Calculated properties

Ta3Ge2Si4 (C222) by DFT-PBEsol → cell volume V 266.3 Å³, number of atoms in the cell 18
TiVBN (Cmcm) by DFT-r2SCAN → cell volume V (Z = 4) 148.5 Å³
TlInSeBr6 (I-4) by DFT-PBEsol → cell volume V 532.8 Å³, number of formula units Z 2
C3H10ClN3S (P-1) by r2SCAN+rVV10 → cell volume V 348.1 Å³, number of formula units Z 2
HgTlInPbBr4 (Cm) by PBEsol+D3(BJ) (remark: doubtful: it relaxed to a cell whose proportions differ from the given one's by over 8%) → cell volume V (Z = 2) 473.0 Å³, volume per atom 29.56 Å³
MgMn2Hg2Te5 (Imm2) by DFT-r2SCAN → cell volume V 673.6 Å³, number of atoms in the cell 20
Mg2ZnSe2S (Cmc21) by DFT-HSE06 → cell volume V 577.2 Å³, number of formula units Z 4
Pt5ZnAl2 (Cmmm) by r2SCAN+rVV10 → cell volume V (Z = 2) 229.4 Å³, volume per atom 14.34 Å³
Sr5Ga2 (C2/c) by DFT-PBEsol → cell volume V 1085 Å³, number of atoms in the cell 28, volume per atom 38.74 Å³
In5AsSb4 (R3m) by DFT (LDA) → cell volume V (hexagonal axes) 975.0 Å³, number of formula units Z 3
In4PAsSb2 (I-4) by BEEF-vdW → cell volume V (16 atoms) 522.1 Å³
Na3AgSn2O6 (C2/m) by DFT-r2SCAN → cell volume V (Z = 2) 298.3 Å³